DFT results

Ga3Pd4Y2 in Cmce / r2SCAN / yttrium electric field gradient (Vzz): 3.58 ×10²¹ V/m² / electric field gradient asymmetry η at the yttrium nucleus: 0.04
Ga2MgBa3 in P2_1/c / r2SCAN / occupation n_5p per Ba atom: 6.0 / mean energy of the filled barium 5p states measured from the Fermi level: -14.19 eV / occupation n_4s per Ga atom: 1.6 / mean energy of the filled gallium 4s states measured from the Fermi level: -5.63 eV / occupation n_4p per Ga atom: 3.3 / mean energy of the filled gallium 4p states measured from the Fermi level: -1.05 eV
IrSiS in P2_1/c / r2SCAN / Ir root mean square displacement (1D RMSD) at 0 K: 0.026 Å / Si root mean square displacement (1D RMSD) at 0 K: 0.043 Å / S root mean square displacement (1D RMSD) at 0 K: 0.043 Å
Ag2SbBr6 in Pnnm / r²SCAN+rVV10 / average Bader charge of Ag: 0.58 e / average Bader charge of Sb: 1.48 e / average Bader charge of Br: -0.44 e
Zn15Mg2Y2 in R-3m / r2SCAN / number of interstitial electrons per formula unit: 0.06
AlGeBr5 in Cc / r²SCAN + spin-orbit coupling / spin-splitting energy ΔE (VB): 10 meV / linear spin-splitting coefficient for holes: 0.22 eV Å / SOC-induced conduction-band spin splitting: 15 meV
PdMg2La in Cmcm / r2SCAN / average on-site harmonic force constant for lanthanum: 66 N/m / average on-site harmonic force constant for magnesium: 64 N/m / average on-site harmonic force constant for palladium: 55 N/m
Mn4CaBaSb4 in Pm / HSE06 (remark: doubtful: it includes the strain energy of another functional's geometry) / formation energy per atom: -0.21 eV atom⁻¹
LiAc2MoO6 in P21/c / r²SCAN+U / lithium electric field gradient (Vzz): -0.062 ×10²¹ V/m² / electric field gradient asymmetry η at the lithium nucleus: 0.90 / abs(CQ) for Li: 0.060 MHz / highest Li NQR frequency: 0.034 MHz / actinium electric field gradient (Vzz): -20.0 ×10²¹ V/m² / electric field gradient asymmetry η at the actinium nucleus: 0.41
PuBa5N4H2 in Amm2 / r2SCAN / electron density-of-states effective mass: 2.3 m0 / effective density of states for electrons at T = 300 K: 8.9e+19 cm⁻³ / ΔE to next CB (same spin): 0.10 eV / energy of the opposite-spin conduction band minimum above the CBM: 0.03 eV / hole mass: 4.1 m0 / hole density-of-states effective mass: 4.5 m0
GaSr3N3 in R3m / r2SCAN / energy spacing of the two uppermost valence bands: 0.00 eV
CoBO3 in R-3c, F incorporated on the O sublattice (F_O), atomic chemical potentials pinned by the products of host decomposition / r²SCAN with HSE06 band edges / formation energy (EF = Eg/2): 1.41 eV
MoErO4Cl in C2/m / r2SCAN / electron effective mass along a direction 24° from [100]: 1.2 m0 / me*[010]: 1.5 m0 / electron effective mass at 24° from c*: 2.1 m0
(101) tetragonal CoBa2Si2O7 surface, terminated by O (out of SiO3) over Ba, SiO2 (out of SiO3) and Co / r²SCAN+U / sphere-integrated magnetic moment of the topmost cobalt atoms: 2.42 μ_B
Rb2NaSbCl6 in Fm-3m / r²SCAN + spin-orbit coupling / spin-splitting energy ΔE (VB): 0.00 meV / linear spin-splitting coefficient for holes: 0.00 eV Å / SOC-induced conduction-band spin splitting: 0.00 meV / linear spin-splitting coefficient of the conduction band: 0.00 eV Å
Pd2HfAl in P4/mmm / r2SCAN / cell volume per atom: 15.9 A^3/atom